First-principles data

Task: estimate the DFT (r2SCAN) result for HfSi3O8 [C2/m].
Answer: unit-cell volume (Z = 2) 212.5 Å³ and volume per atom 8.852 Å³

Task: estimate the rVV10 result for HfNbS$_4$ [P$\bar{3}$m1].
Answer: unit-cell volume (12 atoms) 255.8 Å³ and volume per atom 21.31 Å³

Q: What does r2SCAN+rVV10 give for PbBi$_2$HgTe$_4$ [R$\bar{3}$m]?
A: The unit-cell volume (hexagonal axes) is 839.8 Å³ and the number of atoms in the cell is 24.

Q: What does DFT (PBEsol) give for Hf$_5$Sb$_4$ [P6$_3$/mcm]?
A: The unit-cell volume is 379.4 Å³ and the number of formula units Z is 2.

Task: estimate the SevenNet-0 (machine-learned potential) result for Nb$_2$Ru$_7$Co$_3$ [Pm].
Answer: unit-cell volume (Z = 1) 166.3 Å³

Task: estimate the DFT (r2SCAN) result for Zn2PbSb2 [I4cm].
Answer: unit-cell volume (Z = 4) 517.4 Å³

Task: estimate the DFT (PBEsol) result for Zr2CdZn6 [P6/mmm].
Answer: unit-cell volume 148.9 Å³ and number of atoms in the cell 9

Q: What does PBE+D3(BJ) give for TaMoS$_4$ [P$\bar{6}$m2]?
A: The unit-cell volume (Z = 1) is 108.2 Å³.

Q: What does PET-OMAD-S (machine-learned potential) give for InAl2GaPAs3 [Pm]?
A: The unit-cell volume is 187.0 Å³ and the number of formula units Z is 1.

Q: What does PET-MAD-S 1.6 (machine-learned potential) give for Si$_4$Ge$_3$C [P$\bar{4}$3m]?
A: The unit-cell volume (Z = 1) is 143.8 Å³.

Task: estimate the MACE-MPA-0 (machine-learned potential) result for Cu2CdSnO4 [P-3m1].
Answer: unit-cell volume 119.8 Å³ and number of atoms in the cell 8

Task: estimate the DFT (PBEsol) result for SrPdNiSi5 [Imm2].
Answer: unit-cell volume (Z = 2) 261.0 Å³

Task: estimate the PBE+D3(BJ) result for BiInSb2Te6 [R3m].
Answer: unit-cell volume (hexagonal axes, Z = 3) 950.3 Å³

Q: What does r2SCAN+rVV10 give for Mo3SnS8 [P-6m2]?
A: The unit-cell volume (Z = 1) is 229.3 Å³.

Q: What does DFT (r2SCAN) give for Ta$_2$NbC$_2$ [C2/c]?
A: The unit-cell volume (20 atoms) is 259.2 Å³.

Q: What does DFT (r2SCAN) give for Lu [P6$_3$/mmc]?
A: The unit-cell volume is 58.74 Å³ and the number of atoms in the cell is 2.